DFT results

Task: estimate the DFT (r2SCAN) result for dibarium trisilicate (No. 4) (T/K = 600).
Answer: phonon frequency below which 50% of the heat is carried for a grain size of 100 nm 55 1/cm and phonon frequency below which 90% of the heat is carried for a grain size of 100 nm 629 1/cm

Q: What does DFT (r2SCAN) give for calcium gallium nitride (Ca6GaN5) (No. 193) (T/K = 600)?
A: The phonon frequency below which 50% of the heat is carried for a grain size of 100 nm is 92 1/cm and the phonon frequency below which 90% of the heat is carried for a grain size of 100 nm is 242 1/cm.

Task: estimate the DFT (r2SCAN) result for magnesium sulfide (No. 160) (T/K = 600).
Answer: phonon frequency below which 50% of the heat is carried for a grain size of 100 nm 113 1/cm and phonon frequency below which 90% of the heat is carried for a grain size of 100 nm 209 1/cm

Q: What does DFT (r2SCAN) give for magnesium ruthenium oxide (MgRu2O6) (No. 162) (T/K = 300)?
A: The phonon frequency below which 50% of the heat is carried for a grain size of 100 nm is 95 1/cm and the phonon frequency below which 90% of the heat is carried for a grain size of 100 nm is 270 1/cm.